Computed values

Ni3CuSi4 (Pm) | phonons alone in r2SCAN, at 300 K | electron MFP at 300 K from r²SCAN: 10.5 nm
TiVOs6B16 (R3m) | phonons alone in r2SCAN, at 300 K | electron MFP at 300 K from r²SCAN: 5.4 nm
GeK₂Pt₂ (Immm, #71) | phonons alone in r2SCAN, at 300 K | electron MFP at 300 K from r²SCAN: 6.6 nm
HfN₅Ti₅ (C2/m, #12) | phonons alone in r2SCAN, at 300 K | electron MFP at 300 K from r²SCAN: 3.8 nm